When IrVO4 (space group Pmmm) is calculated with r2SCAN, the cell volume V is 123.0 Å³ and the number of atoms in the cell is 12. We ran r2SCAN on SrAgGaN (space group P4/nmm, tetragonal) and found that its unit cell volume is 152.2 Å³ and its number of atoms in the cell is 8.